DFT results

Ca1 Cr1 O5 P1 [C2/c, no. 15], evaluated at temperature T = 300 K
functional: r²SCAN+U
κL along a: 3.7 W m⁻¹ K⁻¹
κL,b: 3.9 W m⁻¹ K⁻¹
κ_lat (c axis): 3.6 W m⁻¹ K⁻¹

Cu2HgSiSeTe3 [Cm]
functional: HSE06 hybrid DFT
calculated energy band gap: 0.72 eV